Computed values

W(110) on Al-ended Ti2AlC(0001) (211 MAX structure); r2SCAN+rVV10; reversible work per unit area to separate the interface into two free surfaces: 4.80 J/m2; W_ad (capped at 2γ_metal): 4.80 J/m2; angle of contact: 76.9 degrees; interface spacing: 2.13 angstrom
cubic lithium telluride (111)/cubic cadmium sulfide (110) junction; r2SCAN+rVV10; work per unit area to separate the interface into two free surfaces: 0.502 J/m2; shortest nearest-neighbor distance across the interface: 2.34 angstrom; interfacial dipole: -1.25 eV
antimony(0001) deposited on baryte-structured barium sulfate (001); r2SCAN+rVV10 (remark: this method failed a lab check: a work of adhesion's change between two substrates); reversible work per unit area to separate the interface into two free surfaces: 0.23 J/m2; W_ad (capped at 2γ_metal): 0.23 J/m2; angle of contact: 104 degrees
rhombohedral LaSb5O12(10-14)/rhombohedral barium hexafluorostannate (01-12) junction; r2SCAN+rVV10; work per unit area to separate the interface into two free surfaces: 0.579 J/m2; shortest nearest-neighbor distance across the interface: 2.32 angstrom; interfacial dipole: 0.149 eV
Pm-3m TmTl(100) on C2/m Ga2O3(100); r2SCAN+rVV10 (remark: this method failed a lab check: work of separation); work per unit area to separate the interface into two free surfaces: 3.10 J/m2
Pm-3m CuAu3(100) on Pnma YCuS2(100); r2SCAN+rVV10 (remark: this method failed a lab check: work of separation); work per unit area to separate the interface into two free surfaces: 1.28 J/m2
rhombohedral Ba3Nb2O8(01-12)/monoclinic indium tantalate (11-1) junction; r2SCAN+rVV10; work per unit area to separate the interface into two free surfaces: 1.12 J/m2; shortest nearest-neighbor distance across the interface: 2.07 angstrom; interfacial dipole: -1.66 eV
I4/mcm BaTe2(112) on F-43m VFeSb(110); r2SCAN+rVV10; work per unit area to separate the interface into two free surfaces: 1.93 J/m2; shortest nearest-neighbor distance across the interface: 2.51 angstrom; interfacial dipole: -0.521 eV
zircon-type hafnium silicate (101)/orthorhombic yttrium borate (100) junction; r2SCAN+rVV10; work per unit area to separate the interface into two free surfaces: 2.39 J/m2; shortest nearest-neighbor distance across the interface: 2.12 angstrom; interfacial dipole: -0.01 eV
P21/c LaTaO4(100) on Fd-3m Si(110); r2SCAN+rVV10; work per unit area to separate the interface into two free surfaces: 1.40 J/m2; shortest nearest-neighbor distance across the interface: 1.75 angstrom; interfacial dipole: -3.23 eV
hexagonal Zr5Al3C(10-11)/trigonal Sm2O2Se(01-11) junction; r2SCAN+rVV10 (remark: this method failed a lab check: work of separation); work per unit area to separate the interface into two free surfaces: 1.33 J/m2
cubic germanium(100)/cubic ErNiSb(100) junction; r2SCAN+rVV10; work per unit area to separate the interface into two free surfaces: 1.83 J/m2; shortest nearest-neighbor distance across the interface: 2.22 angstrom; interfacial dipole: 0.73 eV
iridium(111) deposited on Hf-ended orthorhombic perovskite-structured strontium hafnate (101); r2SCAN+rVV10 (remark: this method failed a lab check: a work of adhesion's change between two substrates); reversible work per unit area to separate the interface into two free surfaces: 1.55 J/m2; W_ad (capped at 2γ_metal): 1.55 J/m2; angle of contact: 118 degrees
aluminum(001) deposited on spinel-structured magnesium aluminate (001); r2SCAN+rVV10 (remark: this method failed a lab check: a work of adhesion's change between two substrates); reversible work per unit area to separate the interface into two free surfaces: 0.590 J/m2; W_ad (capped at 2γ_metal): 0.589 J/m2; angle of contact: 121 degrees
cubic cadmium telluride (110)/cation-ordered rock-salt lithium orthoniobate (110) junction; r2SCAN+rVV10; work per unit area to separate the interface into two free surfaces: 0.544 J/m2; shortest nearest-neighbor distance across the interface: 2.25 angstrom; interfacial dipole: 0.975 eV
P-3m1 La2O3(01-11) on Pnma SnSe(100); r2SCAN+rVV10; work per unit area to separate the interface into two free surfaces: 0.575 J/m2; shortest nearest-neighbor distance across the interface: 2.15 angstrom; interfacial dipole: -0.996 eV
tetragonal bismuth oxyselenide (101)/orthorhombic tin monosulfide (100) junction; r2SCAN+rVV10; work per unit area to separate the interface into two free surfaces: 0.478 J/m2; shortest nearest-neighbor distance across the interface: 2.21 angstrom
cubic aluminum antimonide (110)/half-Heusler YNiSb(110) junction; r2SCAN+rVV10; work per unit area to separate the interface into two free surfaces: 1.86 J/m2; shortest nearest-neighbor distance across the interface: 2.70 angstrom; interfacial dipole: 0.54 eV
I4/mmm NbPd3(112) on Fm-3m Rh(111); r2SCAN+rVV10; work per unit area to separate the interface into two free surfaces: 4.91 J/m2; shortest nearest-neighbor distance across the interface: 2.60 angstrom; work function difference (NbPd3 minus Rh): -0.21 eV
P-6m2 LiPd(10-11) on C2/c CaGa4O7(100); r2SCAN+rVV10 (remark: this method failed a lab check: work of separation); work per unit area to separate the interface into two free surfaces: 2.40 J/m2
Pm-3m TmTl(110) on Pnma GeS(001); r2SCAN+rVV10 (remark: this method failed a lab check: work of separation); work per unit area to separate the interface into two free surfaces: 1.42 J/m2
cubic thorium mononitride (100)/cubic zinc sulfide (110) junction; r2SCAN+rVV10 (remark: this method failed a lab check: work of separation); work per unit area to separate the interface into two free surfaces: 1.33 J/m2
rhodium(111) deposited on ζ-Fe2N-structured dimolybdenum carbide (111); r2SCAN+rVV10 (remark: this method failed its lab check); reversible work per unit area to separate the interface into two free surfaces: 4.25 J/m2; W_ad (capped at 2γ_metal): 4.25 J/m2; angle of contact: 54 degrees
orthorhombic disilicon dinitride oxide (110)/orthorhombic ScAlN2(010) [wurtzite (10-10)] junction; r2SCAN+rVV10; work per unit area to separate the interface into two free surfaces: 3.48 J/m2; shortest nearest-neighbor distance across the interface: 1.78 angstrom; interfacial dipole: 2.83 eV